First-principles data

compound; symmetry; functional; remark; result
SnRa5I5; C2/m, monoclinic; r²SCAN+rVV10; -; "energy above the convex hull 49 meV per atom; atomisation energy per atom 3.27 eV atom⁻¹; density of states at the Fermi level 0.36 per eV per atom; unrenormalized Sommerfeld coefficient γ0 9.5 mJ/(mol K²); density 5.54 g/cm3; formation enthalpy with spin-orbit coupling -1.523 eV atom⁻¹"
Mg7Ba2; R-3m, rhombohedral; DFT-r2SCAN; -; "energy above the convex hull 17 meV per atom; atomisation energy per atom 1.85 eV atom⁻¹; density of states at the Fermi level 0.68 per eV per atom; unrenormalized Sommerfeld coefficient γ0 14.49 mJ/(mol K²); density 2.65 g/cm3"
AlAg3Mg4; P4/mmm, tetragonal; DFT-r2SCAN; -; "energy above the convex hull 42 meV per atom; atomisation energy per atom 2.52 eV atom⁻¹; density of states at the Fermi level 0.28 per eV per atom; unrenormalized Sommerfeld coefficient γ0 5.28 mJ/(mol K²); density 5.09 g/cm3"
Y5C; R-3m, rhombohedral; DFT-r2SCAN; -; "energy above the convex hull 31 meV per atom; atomisation energy per atom 4.88 eV atom⁻¹; density of states at the Fermi level 0.81 per eV per atom; unrenormalized Sommerfeld coefficient γ0 11.52 mJ/(mol K²); density 4.43 g/cm3"
Ti6MoAl; R-3m; DFT-r2SCAN; -; "energy above the convex hull 44 meV per atom; atomisation energy per atom 4.80 eV atom⁻¹; density of states at the Fermi level 0.92 per eV per atom; unrenormalized Sommerfeld coefficient γ0 17.36 mJ/(mol K²); density 5.04 g/cm3"
VYb2F8; P-1, triclinic; r²SCAN+U; -; "energy above the convex hull 0.0 meV per atom; density of states at the Fermi level 1.04 per eV per atom; unrenormalized Sommerfeld coefficient γ0 26.8 mJ/(mol K²); density 6.33 g/cm3; formation enthalpy with spin-orbit coupling -3.904 eV atom⁻¹"
MnRu3Ga2; Cmmm; DFT-r2SCAN; -; "energy above the convex hull 20 meV per atom; atomisation energy per atom 4.95 eV atom⁻¹; density of states at the Fermi level 0.46 per eV per atom; unrenormalized Sommerfeld coefficient γ0 6.54 mJ/(mol K²); density 10.26 g/cm3"
PtIrNiTi; Pmmm, orthorhombic; DFT-r2SCAN; -; "energy above the convex hull 2 meV per atom; atomisation energy per atom 6.29 eV atom⁻¹; density of states at the Fermi level 0.34 per eV per atom; unrenormalized Sommerfeld coefficient γ0 3.24 mJ/(mol K²); density 15 g/cm3; formation enthalpy with spin-orbit coupling -0.749 eV atom⁻¹"
Re2Pr; P63/mmc, hexagonal; DFT-r2SCAN; 4f levels left out; "energy above the convex hull 86 meV per atom; density of states at the Fermi level 0.75 per eV per atom; unrenormalized Sommerfeld coefficient γ0 5.28 mJ/(mol K²); density 14.45 g/cm3; formation enthalpy with spin-orbit coupling 0.067 eV atom⁻¹"
Rb2Pt3NpO12; R-3m; DFT-r2SCAN; -; "energy above the convex hull 72 meV per atom; atomisation energy per atom 4.46 eV atom⁻¹; density of states at the Fermi level 0.09 per eV per atom; unrenormalized Sommerfeld coefficient γ0 3.8 mJ/(mol K²); density 7.22 g/cm3; formation enthalpy with spin-orbit coupling -1.342 eV atom⁻¹"
In6Sc5; Immm, orthorhombic; DFT-r2SCAN; -; "energy above the convex hull 67 meV per atom; atomisation energy per atom 3.60 eV atom⁻¹; density of states at the Fermi level 0.61 per eV per atom; unrenormalized Sommerfeld coefficient γ0 15.7 mJ/(mol K²); density 5.90 g/cm3"
Sn2Co4Mn2C; I4/mmm, tetragonal; DFT-r2SCAN; -; "energy above the convex hull 101 meV per atom; atomisation energy per atom 4.40 eV atom⁻¹; density of states at the Fermi level 0.52 per eV per atom; unrenormalized Sommerfeld coefficient γ0 10.98 mJ/(mol K²); density 8.74 g/cm3; formation enthalpy with spin-orbit coupling -0.015 eV atom⁻¹"